Task: estimate the DFT (r2SCAN) result for monoclinic Zr$_3$Ni$_5$Pt$_4$ (C2/m, #12).
Answer: unit cell volume 348.5 Å³ and number of atoms in the cell 24

Task: estimate the DFT (r2SCAN) result for monoclinic BaS$_8$ (C2/c, #15).
Answer: unit cell volume 1059 Å³ and number of atoms in the cell 36